{"compound": "NaBaMnCl6", "space_group": "C2", "method": "r2SCAN+U+rVV10", "m_e* (DOS) [m0]": 6.2, "N_C (300 K) [cm⁻³]": 3.9e+20, "CB1–CB2 separation within the CBM spin channel [eV]": 4.86, "absolute energy difference between the majority- and minority-spin conduction band edges [eV]": 2.65, "hole effective mass [m0]": 8.8, "valence band DOS mass [m0]": 8.9}
{"compound": "Ag2GaBSe4", "space_group": "I-4", "method": "DFT-r2SCAN", "m_e* (DOS) [m0]": 0.13, "N_C (300 K) [cm⁻³]": 1.2e+18, "gap to the next-higher conduction band [eV]": 1.13, "hole effective mass [m0]": 0.88, "valence band DOS mass [m0]": 2.3, "valence band effective density of states N_v at 300 K [cm⁻³]": 8.6e+19}
{"compound": "FeLi3NaH6", "space_group": "R-3m, rhombohedral", "method": "DFT-r2SCAN", "m_e* (DOS) [m0]": 2.1, "N_C (300 K) [cm⁻³]": 7.9e+19, "gap to the next-higher conduction band [eV]": 0.00, "hole effective mass [m0]": 8.6, "valence band DOS mass [m0]": 13, "valence band effective density of states N_v at 300 K [cm⁻³]": 1.1e+21}
{"compound": "CoMg2Tl3F9", "space_group": "P-3m1, trigonal", "method": "r2SCAN+U", "m_e* (DOS) [m0]": 26, "N_C (300 K) [cm⁻³]": 3.2e+21, "CB1–CB2 separation within the CBM spin channel [eV]": 0.52, "hole effective mass [m0]": 7.7, "valence band DOS mass [m0]": 11, "valence band effective density of states N_v at 300 K [cm⁻³]": 9.1e+20}
{"compound": "Zn2Ba2B6O13", "space_group": "P-1, triclinic", "method": "DFT-r2SCAN", "m_e* (DOS) [m0]": 0.61, "N_C (300 K) [cm⁻³]": 1.2e+19, "gap to the next-higher conduction band [eV]": 0.83, "hole effective mass [m0]": 6.7, "valence band DOS mass [m0]": 5.2, "valence band effective density of states N_v at 300 K [cm⁻³]": 2.9e+20}
{"compound": "AlNaTeS", "space_group": "Cc, monoclinic", "method": "r2SCAN+rVV10", "m_e* (DOS) [m0]": 0.28, "N_C (300 K) [cm⁻³]": 3.7e+18, "gap to the next-higher conduction band [eV]": 0.04, "hole effective mass [m0]": 1.7, "valence band DOS mass [m0]": 4.3, "valence band effective density of states N_v at 300 K [cm⁻³]": 2.2e+20}
{"compound": "CoInB2O6", "space_group": "R-3, rhombohedral", "method": "r2SCAN+U", "m_e* (DOS) [m0]": 18, "N_C (300 K) [cm⁻³]": 1.9e+21, "gap to the next-higher conduction band [eV]": 0.05, "hole effective mass [m0]": 2.5, "valence band DOS mass [m0]": 9.5, "valence band effective density of states N_v at 300 K [cm⁻³]": 7.4e+20}
{"compound": "GaYBa2S5", "space_group": "P-1, triclinic", "method": "r2SCAN+rVV10", "m_e* (DOS) [m0]": 0.65, "N_C (300 K) [cm⁻³]": 1.3e+19, "gap to the next-higher conduction band [eV]": 0.91, "hole effective mass [m0]": 0.99, "valence band DOS mass [m0]": 1.3, "valence band effective density of states N_v at 300 K [cm⁻³]": 3.7e+19}
{"compound": "UBrCl4", "space_group": "P-1, triclinic", "method": "r2SCAN+rVV10", "m_e* (DOS) [m0]": 23, "N_C (300 K) [cm⁻³]": 2.7e+21, "CB1–CB2 separation within the CBM spin channel [eV]": 0.15, "valence band DOS mass [m0]": 31, "valence band effective density of states N_v at 300 K [cm⁻³]": 4.3e+21, "spacing between the uppermost valence band and the next one of like spin [eV]": 0.33}
{"compound": "ScTi2VO6", "space_group": "P1", "method": "r2SCAN+U", "m_e* (DOS) [m0]": 7.1, "N_C (300 K) [cm⁻³]": 4.8e+20, "CB1–CB2 separation within the CBM spin channel [eV]": 0.04, "hole effective mass [m0]": 4.2, "valence band DOS mass [m0]": 6.4, "valence band effective density of states N_v at 300 K [cm⁻³]": 4.1e+20}
{"compound": "SnPbCa2S4", "space_group": "P2/m, monoclinic", "method": "DFT-r2SCAN", "m_e* (DOS) [m0]": 0.37, "N_C (300 K) [cm⁻³]": 5.6e+18, "gap to the next-higher conduction band [eV]": 0.45, "hole effective mass [m0]": 0.38, "valence band DOS mass [m0]": 0.36, "valence band effective density of states N_v at 300 K [cm⁻³]": 5.5e+18}
{"compound": "CaMgGe2O6", "space_group": "C2/c", "method": "DFT-r2SCAN", "m_e* (DOS) [m0]": 0.41, "N_C (300 K) [cm⁻³]": 6.5e+18, "gap to the next-higher conduction band [eV]": 1.91, "hole effective mass [m0]": 3.4, "valence band DOS mass [m0]": 4.2, "valence band effective density of states N_v at 300 K [cm⁻³]": 2.1e+20}
{"compound": "CoKRbO3", "space_group": "P21/m, monoclinic", "method": "r2SCAN+U", "m_e* (DOS) [m0]": 6.9, "N_C (300 K) [cm⁻³]": 4.6e+20, "CB1–CB2 separation within the CBM spin channel [eV]": 0.95, "hole effective mass [m0]": 8.6, "valence band DOS mass [m0]": 11, "valence band effective density of states N_v at 300 K [cm⁻³]": 9.1e+20}
{"compound": "C18H32CuN2O8P2", "space_group": "P-1, triclinic", "method": "r2SCAN+rVV10", "m_e* (DOS) [m0]": 7.7, "N_C (300 K) [cm⁻³]": 5.3e+20, "CB1–CB2 separation within the CBM spin channel [eV]": 0.18, "absolute energy difference between the majority- and minority-spin conduction band edges [eV]": 0.20, "valence band DOS mass [m0]": 12, "valence band effective density of states N_v at 300 K [cm⁻³]": 1e+21}
{"compound": "CoNiAgF6", "space_group": "C2/c, monoclinic", "method": "r2SCAN+U", "m_e* (DOS) [m0]": 14, "N_C (300 K) [cm⁻³]": 1.3e+21, "CB1–CB2 separation within the CBM spin channel [eV]": 0.00, "hole effective mass [m0]": 4.8, "valence band DOS mass [m0]": 6.2, "valence band effective density of states N_v at 300 K [cm⁻³]": 3.9e+20}
{"compound": "NbI3", "space_group": "C2/m", "method": "r2SCAN+rVV10", "m_e* (DOS) [m0]": 10, "N_C (300 K) [cm⁻³]": 8.3e+20, "CB1–CB2 separation within the CBM spin channel [eV]": 0.00, "hole effective mass [m0]": 0.84, "valence band DOS mass [m0]": 2.8, "valence band effective density of states N_v at 300 K [cm⁻³]": 1.1e+20}
{"compound": "TaTlRb2Se4", "space_group": "I-42m, tetragonal", "method": "r2SCAN+rVV10", "m_e* (DOS) [m0]": 1.1, "N_C (300 K) [cm⁻³]": 2.9e+19, "gap to the next-higher conduction band [eV]": 0.50, "hole effective mass [m0]": 1.2, "valence band DOS mass [m0]": 5.8, "valence band effective density of states N_v at 300 K [cm⁻³]": 3.5e+20}
{"compound": "LaAlTeO6", "space_group": "P-31c", "method": "DFT-r2SCAN", "m_e* (DOS) [m0]": 0.74, "N_C (300 K) [cm⁻³]": 1.6e+19, "gap to the next-higher conduction band [eV]": 0.19, "hole effective mass [m0]": 4.2, "valence band DOS mass [m0]": 13, "valence band effective density of states N_v at 300 K [cm⁻³]": 1.2e+21}
{"compound": "MnMgCsCl6", "space_group": "C2, monoclinic", "method": "r2SCAN+U+rVV10", "m_e* (DOS) [m0]": 6.6, "N_C (300 K) [cm⁻³]": 4.2e+20, "CB1–CB2 separation within the CBM spin channel [eV]": 4.76, "absolute energy difference between the majority- and minority-spin conduction band edges [eV]": 2.61, "hole effective mass [m0]": 12, "valence band DOS mass [m0]": 5.9}
{"compound": "MoInBaF6", "space_group": "P-3, trigonal", "method": "r2SCAN+U", "m_e* (DOS) [m0]": 1.3, "N_C (300 K) [cm⁻³]": 3.7e+19, "CB1–CB2 separation within the CBM spin channel [eV]": 1.45, "hole effective mass [m0]": 3.7, "valence band DOS mass [m0]": 4.9, "valence band effective density of states N_v at 300 K [cm⁻³]": 2.7e+20}
{"compound": "KCs5H6", "space_group": "C2/m, monoclinic", "method": "r2SCAN+rVV10", "m_e* (DOS) [m0]": 0.72, "N_C (300 K) [cm⁻³]": 1.5e+19, "gap to the next-higher conduction band [eV]": 0.74, "hole effective mass [m0]": 0.89, "valence band DOS mass [m0]": 1.9, "valence band effective density of states N_v at 300 K [cm⁻³]": 6.5e+19}
{"compound": "tetragonal MnLiO2", "space_group": "I41/amd, tetragonal", "method": "r2SCAN+U", "m_e* (DOS) [m0]": 4.4, "N_C (300 K) [cm⁻³]": 2.3e+20, "CB1–CB2 separation within the CBM spin channel [eV]": 0.03, "hole effective mass [m0]": 2.6, "valence band DOS mass [m0]": 3.8, "valence band effective density of states N_v at 300 K [cm⁻³]": 1.9e+20}
{"compound": "BeMnGa4Se8", "space_group": "P-4", "method": "DFT-r2SCAN", "m_e* (DOS) [m0]": 0.36, "N_C (300 K) [cm⁻³]": 5.5e+18, "CB1–CB2 separation within the CBM spin channel [eV]": 0.18, "hole effective mass [m0]": 2.0, "valence band DOS mass [m0]": 4.0, "valence band effective density of states N_v at 300 K [cm⁻³]": 2e+20}
{"compound": "C10H7O5W", "space_group": "P-1, triclinic", "method": "r2SCAN+rVV10", "m_e* (DOS) [m0]": 8.7, "N_C (300 K) [cm⁻³]": 6.4e+20, "gap to the next-higher conduction band [eV]": 0.91, "hole effective mass [m0]": 4.0, "valence band DOS mass [m0]": 6.9, "valence band effective density of states N_v at 300 K [cm⁻³]": 4.5e+20}